{"formula": "Ni20Sn3B6", "sg": "Fm-3m", "case": "B 1s core level, reference: ZrB2, in space group 191", "xc": "r2SCAN meta-GGA", "binding energy from the Fermi level [eV]": 187.78, "binding energy shift [eV]": -0.12, "initial state part of the shift [eV]": 0.24, "screening part of the shift [eV]": -0.36}
{"formula": "Fe₅Si₂B", "sg": "I4/mcm, tetragonal", "case": "Si 2p core level, reference: silicon, in space group 227", "xc": "r2SCAN meta-GGA", "binding energy from the Fermi level [eV]": 98.91, "binding energy shift [eV]": 0.12, "initial state part of the shift [eV]": 0.31, "screening part of the shift [eV]": -0.19}
{"formula": "1T-zirconium ditelluride", "sg": "P3̄m1, trigonal", "case": "Zr 3d core level, reference: zirconium, in space group 194", "xc": "r2SCAN meta-GGA", "binding energy from the Fermi level [eV]": 180.12, "binding energy shift [eV]": 1.32, "initial state part of the shift [eV]": 1.29, "screening part of the shift [eV]": 0.03}
{"formula": "Ti₅Se₄", "sg": "I4/m, tetragonal", "case": "Ti 2p core level, reference: titanium, in space group 194", "xc": "r2SCAN meta-GGA", "binding energy from the Fermi level [eV]": 453.49, "binding energy shift [eV]": -0.31, "initial state part of the shift [eV]": 0.01, "screening part of the shift [eV]": -0.31}
{"formula": "CaLaPd", "sg": "I4mm, tetragonal", "case": "La 3d5/2 core level", "xc": "HSE06 hybrid DFT", "binding energy from the Fermi level [eV]": 826.73}
{"formula": "HfTi7N8", "sg": "Fm-3m", "case": "Ti 2p core level, reference: titanium, in space group 194", "xc": "r2SCAN meta-GGA", "binding energy from the Fermi level [eV]": 454.77, "binding energy shift [eV]": 0.97, "initial state part of the shift [eV]": 1.11, "screening part of the shift [eV]": -0.14}
{"formula": "Nb3Te4", "sg": "P63/m", "case": "Te 3d core level, reference: NiTe2, in space group 164", "xc": "r2SCAN meta-GGA", "binding energy from the Fermi level [eV]": 572.61, "binding energy shift [eV]": -0.01, "initial state part of the shift [eV]": -0.53, "screening part of the shift [eV]": 0.53}